rVV10 run on CaBi2S4 (R-3m) finished: incompressibility = 41 GPa
r2SCAN+rVV10 run on Pd3V2S8 (P-3m1), at 300 K finished: upper cut-off frequency enclosing 50% of the integrated spectral thermal conductivity κ(ω) = 30 cm^-1, upper cut-off frequency enclosing 90% of the integrated spectral thermal conductivity κ(ω) = 103 cm^-1
r2SCAN0 run on SrLiP (No. 194), on the lattice of SrLiAs finished: computed band gap = 3.00 eV
Boltzmann equation in r2SCAN run on Si₅As₂ (No. 12), temperature: 300 finished: κl,avg (300 K, phonon BTE, r2SCAN) = 32.16 W/(m·K), lattice thermal conductivity along the least conductive direction at 300 K (r2SCAN) = 17.5 W/(m·K), maximum-to-minimum directional phonon thermal conductivity ratio at 300 K from the r²SCAN functional = 3.2, average frequency-normalised phonon broadening at 300 K at the r2SCAN level = 0.4 %, relative coherence contribution to the lattice thermal conductivity at 300 K (BTE, r2SCAN) = 0.00 %
r2SCAN with independent particles and HSE06's gap run on SrSn3S4 (Pm) finished: spread in the absorption edge across light polarizations = 0.41 eV, independent-particle electronic dielectric constant = 10.52
r2SCAN run on In₃Au₂Sb₃P₂ (No. 12) finished: electronic density of states near the Fermi level (within about 0.2 eV) = 0.407 states/eV per atom
HSE06 with spin–orbit coupling run on SrZn₂As₂ (No. 164) finished: Seebeck coefficient α at 600 K without doping = -359 uV/K, Seebeck coefficient α at 900 K without doping = -266 uV/K
ensemble Monte Carlo (on r2SCAN's valleys corrected by HSE06) run on AgAl₃As₂Te₂ (No. 115) finished: electron drift velocity under an applied field of 100 kV/cm = 1.16 10⁷ cm/s
r2SCAN+U+rVV10 run on Co₂ClF₃ (No. 10) finished: largest local moment = 2.64 μ_B, saturation magnetization = 0.00 T, E(lowest non-FM order) − E(FM) = -17 meV per magnetic atom
HSE06 run on ScAg3Zn2 (P63/mmc), Hf substituting for Sc, 1 in 6 finished: energy of substitution = 1.00 eV
PBEsol run on TmZnIn (No. 194) finished: ρ_calc = 8.838 g/cm^3, mean nearest-neighbor separation = 2.867 Å, a = 4.671 Å, c = 6.944 Å, mean distance d_avg of the 3 nearest atoms from the In site = 2.697 Å
r2SCAN+rVV10 with HSE06 band edges run on CsGaSe₃ (No. 14), F_Se, site 4e at 0.5 0.67 0.69 (remark: further charges may be stable) finished: zero-phonon line for electron capture in charge state +1 = 1.48 eV, classical energy barrier to non-radiative electron capture by the defect in charge state +1 = 0.04 eV
r2SCAN run on Rb2TeO3 (P321) finished: static εr = 6.9
r2SCAN run on K2CaH3F (Immm) finished: ΔE_hull = 26 meV/atom, cohesive energy Ec = 2.86 eV atom⁻¹, ρ_calc = 1.72 g/cm^3
r2SCAN with HSE06 band edges run on Ca₄Ta₂O₉ (No. 14), Li_Ca, site 4e at 0.38 0.02 0.07 (remark: further charges may be stable) finished: zero-phonon line for electron capture in charge state 0 = 4.32 eV, reorganisation energy λ for electron capture by a centre of charge 0 = 1.52 eV, mean phonon energy Eph for capture of an electron by the 0 charge state = 55 meV, lower bound on the Huang–Rhys factor S for electron capture in charge state 0 = 27.9, classical energy barrier to non-radiative electron capture by the defect in charge state 0 = 1.29 eV, luminescence band maximum for radiative capture of an electron by the defect with charge 0 = 2.80 eV
r2SCAN run on YScGa₂ (No. 38) finished: E_f = -0.70 eV atom⁻¹